Computed values

According to r²SCAN, V_Ti⁰ (site 2 of 2) in Ti5TaSb2 (P-4m2, tetragonal) (32-atom cell, μi = μi(pure element)) has a formation enthalpy of 1.47 eV.
According to rev-vdW-DF2, v_V⁰ in TiV2Si6 (C222, orthorhombic) (36-atom cell, μi = μi(pure element)) (remark: doubtful: it includes the strain energy of another functional's geometry) has a formation enthalpy of 3.46 eV.
According to r²SCAN, V_Ni⁰ in Sc3Ni2Si3 (Cmcm, orthorhombic) (nickel-rich environment) has a formation enthalpy of 2.20 eV.
According to MACE-MPA-0 (machine-learned potential), V_Ge⁰ (site 5 of 5) in Ge13Si (R3, rhombohedral) (42-atom cell, Si-rich growth conditions) has a formation enthalpy of 2.01 eV.
According to r²SCAN, V_Pb⁰ (site 2 of 2) in MgPb4S5 (Immm, orthorhombic) (30-atom cell, μi = μi(pure element)) has a formation enthalpy of 2.27 eV.
According to DFT-LDA, a neutral Al vacancy (site 2 of 4) in In2Al4N5As (P3m1) (48-atom cell, from the pure elements) (remark: doubtful: it includes the strain energy of another functional's geometry) has a formation enthalpy of 0.81 eV.
According to GGA-PBEsol, a neutral Ru-on-La antisite in LaYRu2Zn (Imm2) (30-atom cell, from the pure elements) has a formation enthalpy of 2.80 eV.
According to GGA-PBEsol, Fe_Cu⁰ in Ti2FeRh2CuAl2 (P-4m2, tetragonal) (32-atom cell, μi = μi(pure element)) has a formation enthalpy of -0.63 eV.
According to r²SCAN+rVV10, V_S⁰ in C2H5KN3O4PS (P-1, triclinic) (sulfur-rich environment) has a formation enthalpy of 1.57 eV.
According to HSE, V_Zr⁰ in ZrRh2Cu (Fm-3m, cubic) (32-atom cell, μi = μi(pure element)) (remark: doubtful: it includes the strain energy of another functional's geometry) has a formation enthalpy of 5.44 eV.
According to GGA-PBEsol, a neutral Sr vacancy (5-fold site) in Sr2HgP2 (Cmc21) (30-atom cell, from the pure elements) (remark: doubtful) has a formation enthalpy of 4.45 eV.
At the r²SCAN level, V_Ag⁰ (8-fold site) in SrAg4 (I4/mmm, tetragonal) (25-atom cell, Ag-rich growth conditions) shows a formation enthalpy of 0.43 eV.
According to r²SCAN, V_Ba⁰ in BaErAgS3 (C2/m, monoclinic) (barium-rich environment) has a formation enthalpy of 6.08 eV.
At the GAM level, V_Sb⁰ (site 2 of 2) in Sr8Sb5Te (I-4, tetragonal) (28-atom cell, μi = μi(pure element)) (remark: doubtful: it includes the strain energy of another functional's geometry) shows a formation enthalpy of 1.33 eV.
At the r²SCAN level, C_S⁰ (next to 3 Sc and 3 Y) in YSc3C2S2 (P3m1, trigonal) (32-atom cell, μi = μi(pure element)) shows a formation enthalpy of 6.51 eV.
According to HSE, Ag_Al⁰ (next to 5 Ag, 6 Al and 1 Cu) in Ag3Cu2Al5 (Cm, monoclinic) (30-atom cell, μi = μi(pure element)) (remark: doubtful: it includes the strain energy of another functional's geometry) has a formation enthalpy of -0.32 eV.